DFT results

CaMgP2O7 [P-1], substitutional vanadium on the Mg site, Δμ at the growth limit of lowest defect ΔH_f | r2SCAN with HSE06 band edges (remark: further charges may be stable) | charge-state +2 formation energy (E_F at the VB maximum): -4.50 eV | charge-state +1 formation energy (E_F at the VB maximum): -3.02 eV | charge-state 0 formation energy (E_F at the VB maximum): 0.35 eV | charge-state -1 formation energy (E_F at the VB maximum): 7.19 eV | charge-state -2 formation energy (E_F at the VB maximum): 13.37 eV | charge-state -3 formation energy (E_F at the VB maximum): 19.14 eV
h-YInO3, Mg_Y center, at (0, 0, 0) on Wyckoff site 2a, growth optimized to form this defect | r2SCAN with HSE06 band edges | charge-state +2 formation energy (E_F at the VB maximum): 1.14 eV | charge-state +1 formation energy (E_F at the VB maximum): 1.91 eV | charge-state 0 formation energy (E_F at the VB maximum): 2.70 eV | charge-state -1 formation energy (E_F at the VB maximum): 3.88 eV
KBi2CuS4 [Cmc2_1], V_Bi center, at (0, 0.35, 0.21) on Wyckoff site 4a, growth optimized to form this defect | r2SCAN with HSE06 band edges (remark: further charges may be stable) | charge-state +1 formation energy (E_F at the VB maximum): 1.97 eV | charge-state -1 formation energy (E_F at the VB maximum): 2.89 eV | charge-state -2 formation energy (E_F at the VB maximum): 3.22 eV | charge-state -3 formation energy (E_F at the VB maximum): 3.70 eV
HgZnSe2 [Pna21], Zn vacancy, in the growth that favours it most | r2SCAN+rVV10 with HSE06 band edges | charge-state -2 formation energy (E_F at the VB maximum): 2.26 eV
ZnAlPSe [R3m], In_Zn center, Δμ at the growth limit of lowest defect ΔH_f | r2SCAN with HSE06 band edges | charge-state +1 formation energy (E_F at the VB maximum): -1.03 eV | charge-state -1 formation energy (E_F at the VB maximum): 4.17 eV
SrS3 [P-42_1m], O_S center, at (0.18, 0.68, 0.47), Wyckoff 4e, for the growth condition that minimizes the defect's E_f | r2SCAN with HSE06 band edges (remark: further charges may be stable) | charge-state +2 formation energy (E_F at the VB maximum): 1.06 eV | charge-state +1 formation energy (E_F at the VB maximum): 0.64 eV | charge-state 0 formation energy (E_F at the VB maximum): 1.33 eV
Zn2BeO3 [Imm2], N on O's site, site 4d at 0 0.15 0.21, in the growth that favours it most | r2SCAN with HSE06 band edges | charge-state +3 formation energy (E_F at the VB maximum): 1.93 eV | charge-state +2 formation energy (E_F at the VB maximum): 1.55 eV | charge-state 0 formation energy (E_F at the VB maximum): 2.55 eV | charge-state -1 formation energy (E_F at the VB maximum): 4.61 eV
Ca3Ge2P4 [P2_1/c], Si_P center, at (0.49, 0.2, 0.77), Wyckoff 4e, for the growth condition that minimizes the defect's E_f | r2SCAN with HSE06 band edges | charge-state +1 formation energy (E_F at the VB maximum): 2.25 eV | charge-state 0 formation energy (E_F at the VB maximum): 1.88 eV | charge-state -1 formation energy (E_F at the VB maximum): 2.35 eV